Hf2ZrTi3Sn3 (Amm2) by DFT-HSE06 => enthalpy of formation -0.44 eV/atom
YIr2Ga2 (P4/nmm) by DFT-r2SCAN => real part ε_1 of the complex permittivity for 633 nm light -0.32, imaginary part of the dielectric function at 633 nm 24
Cs2AgGdBr6 (Fm-3m) by r2SCAN+rVV10 => n-type DOS effective mass 27 mₑ, effective density of states at the conduction band edge at room temperature 3.4e+21 cm^-3, separation between the lowest conduction band and the next one of the same spin 0.04 eV, energy of the opposite-spin conduction band minimum above the CBM 0.89 eV, effective hole mass 0.79 mₑ, hole DOS effective mass 4.6 mₑ
Eu5Cr2O12 (C2/m) by DFT-r2SCAN => D(E_F) 0.27 per eV per atom